Computed values

With r²SCAN+rVV10 with HSE06 band edges, we obtain for a Mg self-interstitial in BaMg₂P₂ (P3̄m1) (remark: further charges may be stable) a transition level above valence band (+2/+1) of 1.68 eV, a transition level below conduction band (+2/+1) of 0.11 eV, a transition level above valence band (+1/0) of 1.76 eV and a transition level below conduction band (+1/0) of 0.03 eV.
Calculations on a F vacancy in AgBaFTe (P4/nmm) with DD-RSH-CAM yield a transition level above valence band (+1/0) of 1.88 eV, a transition level below conduction band (+1/0) of 1.23 eV, a transition level above valence band (0/-1) of 3.05 eV and a transition level below conduction band (0/-1) of 0.06 eV.
With r²SCAN with HSE06 band edges, we obtain for a P vacancy in CuPt-type GaInP₂ (site 3a at 0 0 0.62) a transition level above valence band (+1/0) of 0.87 eV, a transition level below conduction band (+1/0) of 0.62 eV, a transition level above valence band (0/-1) of 1.03 eV and a transition level below conduction band (0/-1) of 0.45 eV.
Calculations on N on O's site in V2O3(SeO3)2 (P21/c) (site 4e at 0.06 0.54 0.84) with hybrid DFT (HSE06) (remark: further charges may be stable) yield a transition level above valence band (+3/+2) of 0.38 eV, a transition level below conduction band (+3/+2) of 2.92 eV, a transition level above valence band (+2/+1) of 1.66 eV, a transition level below conduction band (+2/+1) of 1.64 eV, a transition level above valence band (+1/-1) of 2.02 eV and a transition level below conduction band (+1/-1) of 1.28 eV.
Calculations on a Ce dopant on a Sr site in N₂OSrW (P1) (site 1a at 0.74 0.77 0.75) with r²SCAN with HSE06 band edges (remark: further charges may be stable) yield a transition level above valence band (+2/+1) of 0.95 eV and a transition level below conduction band (+2/+1) of 0.46 eV.
With hybrid DFT (HSE06), we obtain for antisite Ba on the Na sublattice in Ba₄NaO₁₂Sb₃ (Im3̄m) (remark: further charges may be stable) a transition level above valence band (+1/0) of 3.58 eV and a transition level below conduction band (+1/0) of 0.00 eV.
With hybrid DFT (HSE06), we obtain for Li on Zn's site in Ag2ZnSnTe4 (I-4) a transition level above valence band (0/-1) of 0.04 eV and a transition level below conduction band (0/-1) of 0.84 eV.
Calculations on Ge on Si's site next to O on N's site in beta-Si3N4 (P63/m) with hybrid DFT (HSE06) yield a transition level above valence band (+1/-1) of 2.97 eV and a transition level below conduction band (+1/-1) of 2.80 eV.
With DD-RSH-CAM, we obtain for a B dopant on an O site in hafnon (HfO₄Si) (remark: further charges may be stable) a transition level above valence band (-1/-2) of 6.66 eV, a transition level below conduction band (-1/-2) of 2.26 eV, a transition level above valence band (-2/-3) of 7.25 eV and a transition level below conduction band (-2/-3) of 1.67 eV.
With r²SCAN with HSE06 band edges, we obtain for antisite Zn on the Te sublattice in Be₃Te₄Zn (P4̄3m) a transition level above valence band (+2/+1) of 0.46 eV, a transition level below conduction band (+2/+1) of 2.26 eV, a transition level above valence band (+1/0) of 1.17 eV, a transition level below conduction band (+1/0) of 1.55 eV, a transition level above valence band (0/-1) of 1.47 eV and a transition level below conduction band (0/-1) of 1.24 eV.
Calculations on a Ti interstitial defect in InP with r²SCAN+rVV10 with HSE06 band edges (remark: further charges may be stable) yield a transition level above valence band (+3/+2) of 0.51 eV, a transition level below conduction band (+3/+2) of 0.91 eV, a transition level above valence band (+2/+1) of 1.19 eV and a transition level below conduction band (+2/+1) of 0.23 eV.
With r²SCAN with HSE06 band edges, we obtain for a H interstitial defect in B₃FMg₅O₉ (Pnma) a transition level above valence band (+1/-1) of 4.11 eV and a transition level below conduction band (+1/-1) of 3.16 eV.
With hybrid DFT (HSE06), we obtain for a H vacancy in C₂H₃ClCuN (Pnma) (site 4c at 0.2 0.25 0.43) (remark: The perfect crystal gains by a distortion that a defect or a carrier set off in another calculation, so it is probably unstable at 0 K, and these numbers are for the undistorted form) a transition level above valence band (0/-1) of 1.49 eV and a transition level below conduction band (0/-1) of 2.79 eV.
With DFT (r2SCAN), we obtain for C on O's site next to Sn on Hf's site in monoclinic HfO2 (P21/c) (remark: some electrons of C_O–Sn_Hf(-4) may be the host's own) a transition level above valence band (-2/-4) of 4.77 eV.
Calculations on N on S's site in Zn2SeS (P3m1) with hybrid DFT (HSE06) yield a transition level above valence band (0/-1) of 0.13 eV and a transition level below conduction band (0/-1) of 2.53 eV.
Calculations on interstitial Cl in amorphous La2Si2O7 (mean over sites) with hybrid DFT (HSE06) (remark: this method failed its lab check; a learned potential made the glass) yield a transition level above valence band (+1/0) of 1.79 eV, a transition level below conduction band (+1/0) of 4.04 eV, a transition level above valence band (0/-1) of 1.01 eV, a transition level below conduction band (0/-1) of 4.82 eV, a transition level above valence band (+1/-1) of 1.40 eV and a transition level below conduction band (+1/-1) of 4.43 eV.
With hybrid DFT (HSE06), we obtain for a C dopant on an O site in triclinic CaO₅Si₂ (site 2i at 0.07 0.2 0.39) (remark: further charges may be stable) a transition level above valence band (+4/+3) of 1.44 eV, a transition level below conduction band (+4/+3) of 5.50 eV, a transition level above valence band (+3/+2) of 2.34 eV, a transition level below conduction band (+3/+2) of 4.60 eV, a transition level above valence band (+2/0) of 2.61 eV and a transition level below conduction band (+2/0) of 4.33 eV.
With r²SCAN+rVV10 with HSE06 band edges, we obtain for a La dopant on a Hf site in 1T-HfS₂ (remark: further charges may be stable) a transition level above valence band (+3/-1) of 0.20 eV and a transition level below conduction band (+3/-1) of 1.66 eV.
With r²SCAN+rVV10 with HSE06 band edges, we obtain for a N dopant on a Se site in BaCuScSeTe₂ (Cmcm) a transition level above valence band (0/-1) of 0.01 eV and a transition level below conduction band (0/-1) of 1.00 eV.
With hybrid DFT (HSE06), we obtain for a Se vacancy in Bi₄GeSe₇ (P3̄m1) (site 2d at 1/3 2/3 0.65) (remark: By its imaginary polar vibration the perfect crystal would distort at 0 K, and these numbers are for the undistorted form) a transition level above valence band (+2/0) of 0.67 eV and a transition level below conduction band (+2/0) of 0.19 eV.
With r²SCAN with HSE06 band edges, we obtain for a Cu interstitial defect in hexagonal diamond Si a transition level above valence band (+1/0) of 0.83 eV and a transition level below conduction band (+1/0) of 0.14 eV. Measurements on Si (Fd-3m) find a defect level below the conduction band of 0.15 eV (for Cu, donor, interstitial Cu).
With DD-RSH-CAM, we obtain for a H interstitial defect in IrO₆Y₃ (R3̄) a transition level above valence band (+1/-1) of 2.73 eV and a transition level below conduction band (+1/-1) of 2.56 eV.
Calculations on a Mn dopant on a Sn site in O₁₆Sn₇Ti (Immm) (site 2c at 0.5 0.5 0) with hybrid DFT (HSE06) yield a transition level above valence band (0/-1) of 2.39 eV and a transition level below conduction band (0/-1) of 1.00 eV.
Calculations on a Cl dopant on an O site in wollastonite-2M (CaO₃Si) (site 4e at 0.24 0.63 0.01) with r²SCAN with HSE06 band edges yield a transition level above valence band (+1/-1) of 4.96 eV and a transition level below conduction band (+1/-1) of 1.75 eV.
Calculations on a Ca vacancy in orthorhombic CaGe₂O₅ with r²SCAN with HSE06 band edges yield a transition level above valence band (+3/+2) of 1.21 eV, a transition level below conduction band (+3/+2) of 3.67 eV, a transition level above valence band (-1/-2) of 2.07 eV and a transition level below conduction band (-1/-2) of 2.80 eV.
With r²SCAN with HSE06 band edges, we obtain for an O self-interstitial in CdO₂Zn (Pna2₁) a transition level above valence band (+1/0) of 0.76 eV and a transition level below conduction band (+1/0) of 0.84 eV.
Calculations on antisite Cl on the O sublattice in BClO₇Tm₄ (P2₁/c) (site 4e at 0.18 0.12 0.28) with hybrid DFT (HSE06) (remark: 4f levels left out) yield a transition level above valence band (+1/0) of 5.62 eV, a transition level below conduction band (+1/0) of 0.91 eV, a transition level above valence band (0/-1) of 5.75 eV and a transition level below conduction band (0/-1) of 0.78 eV.
With PBE0, we obtain for a Sc dopant on a Zr site adjacent to a Ca dopant on a Zr site in monoclinic O₂Zr (remark: the host may rearrange around Ca_Zr–Sc_Zr(0); the host may rearrange around Ca_Zr–Sc_Zr(-1)) a transition level above valence band (0/-1) of 1.37 eV.
Calculations on a Te vacancy in Sc₂Se₂Te (Immm) with DD-RSH-CAM (remark: further charges may be stable) yield a transition level above valence band (+2/+1) of 1.44 eV, a transition level below conduction band (+2/+1) of 0.07 eV, a transition level above valence band (+1/0) of 1.50 eV and a transition level below conduction band (+1/0) of 0.02 eV.
With hybrid DFT (HSE06), we obtain for Si on V's site in zircon-type LuVO4 (I41/amd) (remark: further charges may be stable) a transition level above valence band (0/-1) of 0.94 eV and a transition level below conduction band (0/-1) of 3.54 eV.
Calculations on an O dopant on a N site in Al₂C₃N₆ (R3̄c) with hybrid DFT (HSE06) (remark: further charges may be stable) yield a transition level above valence band (+1/-1) of 2.90 eV and a transition level below conduction band (+1/-1) of 1.28 eV.
Calculations on F vacancy in Mg2(BO3)F (Pnma) with hybrid DFT (HSE06) (remark: further charges may be stable) yield a transition level above valence band (+1/0) of 4.26 eV, a transition level below conduction band (+1/0) of 2.28 eV, a transition level above valence band (0/-1) of 5.10 eV and a transition level below conduction band (0/-1) of 1.44 eV.